Computed values

With r2SCAN, we obtain for Sn4Pt3MgLa2 (P-4m2) a volume of the conventional unit cell (10 atoms) of 232.3 Å³. Calculations on Nb4Hf3N7 (C2/m) with MACE-MPA-0 (machine-learned potential) yield a volume of the conventional unit cell of 319.8 Å³ and a number of formula units Z of 2.